Calculated properties

compound, symmetry, functional, lowest ω_opt(Γ) (< 0 if imaginary) [cm-1], average ε_∞, heat capacity at constant pressure (300 K) [J/(mol K)], entropy at 298.15 K [J/(mol K)], n_∞ (orientational average), optical anisotropy Δn (n_e − n_o)
Hf2N2O, I4/mmm, DFT (PBEsol), 170.7, 5.417, 93.45, 104.70, 2.327, -0.438